r2SCAN predicts that Sc2CrMoN5 (space group P3m1) has a formation energy per atom of -1.26 eV/atom.
r2SCAN+U+rVV10 predicts that Cl6 Cs1 Cu1 Ni1 (space group C2) has a formation energy per atom of -1.04 eV/atom.
r2SCAN predicts that Ba3 O9 Sn2 Zr1 (space group P-3m1) has a formation energy per atom of -2.86 eV/atom.
r2SCAN predicts that ordered Sr0.5Ca0.5AuGa (space group P-3m1) has a formation energy per atom of -0.73 eV/atom.